crystal & space group & theory & relative change in magnetic moment per unit volumetric strain, (dM/M)/(dV/V) & incompressibility K [GPa] \\
\hline
Zr$_{4}$CO & P2/m, #10 & r2SCAN & -1.53 & 149 \\
CrTi$_{3}$Se$_{6}$ & R-3, #148 & r2SCAN & 0.72 & 51.8 \\
NiFeTe & P-3m1, #164 & r2SCAN+rVV10 & 0.24 & 42.8 \\
La$_{3}$ZrZn$_{4}$ & P4/mmm, #123 & r2SCAN & 5.33 & 56.4 \\